crystal & symmetry & method & maximum on-site magnetic moment [Bohr magnetons] & saturation magnetization [T] & modulus of the electron spin polarization P(E$_F$) [%] & energy of the lowest non-ferromagnetic order relative to the ferromagnetic state [meV per magnetic atom] \\
\hline
MnO$_4$Sb & I4$_1$md, No. 109 & PBE & 3.21 & 0.67 & 46 & 19 \\